DFT results

Task: estimate the LAK result for fluorite-type tin dioxide (Fm-3m).
Answer: energy difference ΔE with respect to the Fd-3m phase 3.90 meV atom⁻¹